Calculated properties

r2SCAN's bands fitted to HSE06's (with spin-orbit coupling) run on Al1 P1 Se1 Zn1 (No. 29), temperature: 900, bands: hse06, carriers: holes, doping: 19 finished: band gap of the bands used, in HSE06 with spin-orbit coupling = 3.08 eV
r2SCAN's bands fitted to HSE06's (with spin-orbit coupling) run on Li3Zr4Ni4In3Sn (R3m), temperature: 300, bands: hse06, carriers: electrons, doping: 19 finished: band gap of the bands used, in HSE06 with spin-orbit coupling = 0.74 eV
r2SCAN's bands fitted to HSE06's (with spin-orbit coupling) run on Rb4Zn6Ga4SnSb12 (I-43m), temperature: 600, bands: hse06, carriers: holes, doping: 19 finished: band gap of the bands used, in HSE06 with spin-orbit coupling = 1.16 eV